Computed values

| Compound | Symmetry | System | Method | Remark | Result |
|---|---|---|---|---|---|
| rhombohedral AlBSb2 | R3m | (10-10)-plane biaxial strain: +1.5% | MACE-MPA-0 (machine-learned potential) | - | energy relative to the unstrained structure 3.561 meV per atom; average in-plane stress (σxx + σyy)/2 (tensile > 0) 1.591 GPa |
| monoclinic C9H25IN3NaO | C2/m | - | r2SCAN+rVV10 | - | number of electrons in occupied 2p states per C atom 3.0; centre of gravity of the occupied C 2p states with respect to the top of the valence band -5.28 eV; number of electrons in occupied 2p states per O atom 5.1; centre of gravity of the occupied O 2p states with respect to the top of the valence band -5.01 eV; number of electrons in occupied 2p states per N atom 3.4; centre of gravity of the occupied N 2p states with respect to the top of the valence band -3.82 eV |
| C10H6O4 | Fdd2 | - | r2SCAN+rVV10 shifted to the HSE06 gap | - | photon energy hν at the 1 per micron onset of direct absorption 3.28 eV; calculated absorption onset relative to the band gap 0.40 eV; photon energy hν at the 10 per micron onset of direct absorption 3.49 eV; 589 nm absorption coefficient due to k-conserving transitions 0.00 per μm; ideal solar cell efficiency η (thickness L = 0.5 μm, direct absorption) 2.0 % |
| Ba2ScHO3 | I4mm | at 300 K | r²SCAN | - | lattice contribution to the thermal conductivity 5.3 W m⁻¹ K⁻¹; κL (isotopically pure) 5.3 W m⁻¹ K⁻¹; phonon thermal conductivity for a grain size of 100 nm 3.1 W m⁻¹ K⁻¹; lattice heat diffusivity 2.7 mm²/s; volumetric heat capacity at constant volume 1.97 MJ/(m³ K); anharmonic phonon linewidth as a percentage of phonon frequency (weighted by heat capacity) 3.2 |
| monoclinic V2NiO6 | C2/c | - | r2SCAN+U | - | calculated smallest direct band-gap energy Eg,dir 2.98 eV |
| tetragonal Hf4GeP | P4/mcc | - | r²SCAN | - | atomic volume 18 Å^3/atom |
| triclinic UVO11AsSe | P-1 | - | r2SCAN+D4 | - | total magnetic moment per atom 0.0 Bohr magnetons per atom |
| tetragonal AgZrGe2 | P4/nmm | - | PBEsol | - | bulk modulus B 122 GPa |
| tetragonal CuCaN | P42/mmc | - | r²SCAN | - | u_rms of Ca along c at 298 K 0.078 angstrom; Ca RMS displacement ⊥ c at 298 K 0.082 angstrom; u_rms of Cu along c at 298 K 0.111 angstrom; Cu RMS displacement ⊥ c at 298 K 0.081 angstrom; u_rms of N along c at 298 K 0.104 angstrom; N RMS displacement ⊥ c at 298 K 0.082 angstrom |
| TlSn2Br6 | C2/m | - | r2SCAN+rVV10 | - | visible light transmittance of a 10 nm film 91 %; width of the hyperbolic region 1.73 eV; mean imaginary part of the interband dielectric function from 800 to 2500 nm 0.15 |
| RbBa2O6At | R-3 | - | LAK | doubtful: it includes the strain energy of another functional's geometry | ΔHf -1.9 eV atom⁻¹ |
| CsCl-type GaRh | - | - | PBEsol+DMFT | - | max. long-lived d moment (PM state) 0.056 μB; maximum instantaneous local moment of a d shell 1.171 μB; ratio of the quasiparticle effective mass to the band mass 1.084 |
| tetragonal Pd12SiBi3 | P4/mmm | - | r²SCAN | - | Im ε_inter at ħω = 3 eV 12; Im ε_inter at ħω = 5 eV 7.4 |
| orthorhombic Ga3Co2Eu | Cmcm | - | r²SCAN | - | unscreened Drude plasma energy 1.77 eV; minimum Drude plasma frequency over polarization directions 1.59 eV; lowest bulk plasmon energy 14.64 eV; solar-weighted absorptance of an optically thick sample 47 %; visible light transmittance of a 10 nm film 25 %; width of the hyperbolic region 0.00 eV |
| tetragonal ZrMgN2 | I41/amd | - | PBEsol, with HSE06's band energies | - | hole momentum relaxation time 60 fs; mobility of holes in the c direction for tetragonal, trigonal or hexagonal symmetry 120 cm² V⁻¹ s⁻¹; full-matrix-element hole mobility along the axis where it is largest 160 cm² V⁻¹ s⁻¹; magnitude of the thermoelectric power α for hole doping of 10¹⁸ cm⁻³ within that model 460 μV/K; hole DOS effective mass from the HSE06 band structure 0.99 mₑ; in-plane (basal) mobility of electrons in a uniaxial crystal 700 cm² V⁻¹ s⁻¹ |
| B2 TiPt | Pm-3m | - | RPA@PBEsol | doubtful: it includes the strain energy of another functional's geometry | ΔHf -0.8 eV atom⁻¹ |